monoclinic PtRhSe4 [P2/m] was studied in r2SCAN+rVV10, where its Pt 5d partial density of states at the Fermi level per eV per Pt atom equals 0.11, its Rh 4d partial density of states at the Fermi level per eV per Rh atom equals 0.31 and its Se 4p partial density of states at the Fermi level per eV per Se atom equals 0.25. tetragonal CaScZrIr2 [I-4m2] was studied in r2SCAN, where its Ca 3d partial density of states at the Fermi level per eV per Ca atom equals 0.23, its Sc 3d partial density of states at the Fermi level per eV per Sc atom equals 0.44, its Zr 4d partial density of states at the Fermi level per eV per Zr atom equals 0.67 and its Ir 5d partial density of states at the Fermi level per eV per Ir atom equals 0.21. Within r2SCAN, tetragonal HfTi2Ni9 [P4/mmm] is found to have a Hf 5d partial density of states at the Fermi level per eV per Hf atom of 0.058, a Ti 3d partial density of states at the Fermi level per eV per Ti atom of 0.27 and a Ni 3d partial density of states at the Fermi level per eV per Ni atom of 0.069. orthorhombic VCo2Ni5 [Fmm2] was studied in r2SCAN, where its V 3d partial density of states at the Fermi level per eV per V atom equals 1.02, its Co 3d partial density of states at the Fermi level per eV per Co atom equals 1.03 and its Ni 3d partial density of states at the Fermi level per eV per Ni atom equals 0.86. Within r2SCAN, hexagonal Nb2Si [P-62m] is found to have a Nb 4d partial density of states at the Fermi level per eV per Nb atom of 1.29 and a Si 3p partial density of states at the Fermi level per eV per Si atom of 0.21. Within r2SCAN, tetragonal MnNiRhSn [I-4m2] is found to have a Mn 3d partial density of states at the Fermi level per eV per Mn atom of 0.22, a Ni 3d partial density of states at the Fermi level per eV per Ni atom of 0.33, a Rh 4d partial density of states at the Fermi level per eV per Rh atom of 0.38, a Sn 5s partial density of states at the Fermi level per eV per Sn atom of 0.037 and a Sn 5p partial density of states at the Fermi level per eV per Sn atom of 0.31. Within r2SCAN+rVV10, Ba2NiPt [R3m] is found to have a Ba 5d partial density of states at the Fermi level per eV per Ba atom of 0.45, a Ni 3d partial density of states at the Fermi level per eV per Ni atom of 0.35 and a Pt 5d partial density of states at the Fermi level per eV per Pt atom of 0.14. Ca2MnPt3 [R-3m] was studied in r2SCAN, where its Ca 3d partial density of states at the Fermi level per eV per Ca atom equals 0.26, its Mn 3d partial density of states at the Fermi level per eV per Mn atom equals 0.40 and its Pt 5d partial density of states at the Fermi level per eV per Pt atom equals 0.20. orthorhombic Y2CoRhAl [Imm2] was studied in r2SCAN, where its Y 4d partial density of states at the Fermi level per eV per Y atom equals 0.47, its Co 3d partial density of states at the Fermi level per eV per Co atom equals 0.64, its Rh 4d partial density of states at the Fermi level per eV per Rh atom equals 0.29 and its Al 3p partial density of states at the Fermi level per eV per Al atom equals 0.41. tetragonal Y2Ir3PtSi4 [P-4m2] was studied in r2SCAN, where its Y 4d partial density of states at the Fermi level per eV per Y atom equals 0.50, its Ir 5d partial density of states at the Fermi level per eV per Ir atom equals 0.30, its Pt 5d partial density of states at the Fermi level per eV per Pt atom equals 0.16 and its Si 3p partial density of states at the Fermi level per eV per Si atom equals 0.23. orthorhombic palladium diselenide [Cmce] was studied in r2SCAN+rVV10, where its Pd 4d partial density of states at the Fermi level per eV per Pd atom equals 0.23 and its Se 4p partial density of states at the Fermi level per eV per Se atom equals 0.31. Within r2SCAN, tetragonal Sc2RuPt [P4/mmm] is found to have a Sc 3d partial density of states at the Fermi level per eV per Sc atom of 0.25, a Ru 4d partial density of states at the Fermi level per eV per Ru atom of 0.10 and a Pt 5d partial density of states at the Fermi level per eV per Pt atom of 0.11. monoclinic Y3Mg2In4 [C2/m] was studied in r2SCAN, where its Y 4d partial density of states at the Fermi level per eV per Y atom equals 0.94, its In 5s partial density of states at the Fermi level per eV per In atom equals 0.016 and its In 5p partial density of states at the Fermi level per eV per In atom equals 0.31. tetragonal Pd6SnTeS [I4mm] was studied in r2SCAN, where its Pd 4d partial density of states at the Fermi level per eV per Pd atom equals 0.42, its Sn 5s partial density of states at the Fermi level per eV per Sn atom equals 0.035, its Sn 5p partial density of states at the Fermi level per eV per Sn atom equals 0.37, its Te 5s partial density of states at the Fermi level per eV per Te atom equals 0.038, its Te 5p partial density of states at the Fermi level per eV per Te atom equals 0.48 and its S 3p partial density of states at the Fermi level per eV per S atom equals 0.82. tetragonal Ba4NTe2 [I4/mmm] was studied in r2SCAN+rVV10, where its Ba 5d partial density of states at the Fermi level per eV per Ba atom equals 0.73, its N 2p partial density of states at the Fermi level per eV per N atom equals 0.039, its Te 5s partial density of states at the Fermi level per eV per Te atom equals 0.018 and its Te 5p partial density of states at the Fermi level per eV per Te atom equals 0.062. Within r2SCAN, monoclinic La8PtIn2 [C2/m] is found to have a La 5d partial density of states at the Fermi level per eV per La atom of 0.89, a La 4f partial density of states at the Fermi level per eV per La atom of 0.11, a Pt 5d partial density of states at the Fermi level per eV per Pt atom of 0.20, an In 5s partial density of states at the Fermi level per eV per In atom of 0.017 and an In 5p partial density of states at the Fermi level per eV per In atom of 0.21. Within r2SCAN, Lu3Cu4Si4 [Immm] is found to have a Lu 5d partial density of states at the Fermi level per eV per Lu atom of 0.33, a Lu 4f partial density of states at the Fermi level per eV per Lu atom of 0.002, a Cu 3d partial density of states at the Fermi level per eV per Cu atom of 0.081 and a Si 3p partial density of states at the Fermi level per eV per Si atom of 0.15. Within r2SCAN, Cu8Zn2Al [C2/m] is found to have a Cu 3d partial density of states at the Fermi level per eV per Cu atom of 0.084, a Zn 3d partial density of states at the Fermi level per eV per Zn atom of 0.008 and an Al 3p partial density of states at the Fermi level per eV per Al atom of 0.44. Within r2SCAN+rVV10, AgIn6Bi2 [P21/c] is found to have an Ag 4d partial density of states at the Fermi level per eV per Ag atom of 0.063, an In 5s partial density of states at the Fermi level per eV per In atom of 0.14, an In 5p partial density of states at the Fermi level per eV per In atom of 0.31, a Bi 6s partial density of states at the Fermi level per eV per Bi atom of 0.049 and a Bi 6p partial density of states at the Fermi level per eV per Bi atom of 0.51. hexagonal ZrCoGa [P-62m] was studied in r2SCAN, where its Zr 4d partial density of states at the Fermi level per eV per Zr atom equals 0.63, its Co 3d partial density of states at the Fermi level per eV per Co atom equals 0.61, its Ga 4s partial density of states at the Fermi level per eV per Ga atom equals 0.014 and its Ga 4p partial density of states at the Fermi level per eV per Ga atom equals 0.40. Within r2SCAN, tetragonal titanium aluminide [I41/amd] is found to have a Ti 3d partial density of states at the Fermi level per eV per Ti atom of 0.65 and an Al 3p partial density of states at the Fermi level per eV per Al atom of 0.14. Within r2SCAN, orthorhombic ZrTi5Ni6 [Cmmm] is found to have a Zr 4d partial density of states at the Fermi level per eV per Zr atom of 0.85, a Ti 3d partial density of states at the Fermi level per eV per Ti atom of 0.74 and a Ni 3d partial density of states at the Fermi level per eV per Ni atom of 0.43. Within r2SCAN, MgHfZnIn [Pmmm] is found to have a Hf 5d partial density of states at the Fermi level per eV per Hf atom of 0.87, a Zn 3d partial density of states at the Fermi level per eV per Zn atom of 0.009, an In 5s partial density of states at the Fermi level per eV per In atom of 0.006 and an In 5p partial density of states at the Fermi level per eV per In atom of 0.17. Within r2SCAN, monoclinic Co4NiRh2Pt2 [C2/m] is found to have a Co 3d partial density of states at the Fermi level per eV per Co atom of 0.87, a Ni 3d partial density of states at the Fermi level per eV per Ni atom of 0.54, a Rh 4d partial density of states at the Fermi level per eV per Rh atom of 0.57 and a Pt 5d partial density of states at the Fermi level per eV per Pt atom of 0.37.